First-principles data

With RPBE, we obtain for zinc-blende ZnTe ((110) plane strained biaxially by -0.5%) an electron effective mass m* of 0.10 m₀. Experiment gives unstrained ZnTe (cubic, F-43m) an electron mass of 0.122 m_e.
Calculations on T2-MgAl2C2 [P-3m1] ((11-20) plane strained biaxially by -1.6%) with PBE+D3(BJ) yield an electron effective mass m* of 0.36 m₀.
With GGA-PBEsol, we obtain for hexagonal trisodium antimonide [P6_3/mmc] an electron effective mass m* of 0.07 m₀.
With GGA-PBEsol, we obtain for cubic K3AuO (potassium auride oxide) [Pm-3m] ((001) plane strained biaxially by -1.5%) (remark: doubtful) an electron effective mass m* of 0.33 m₀.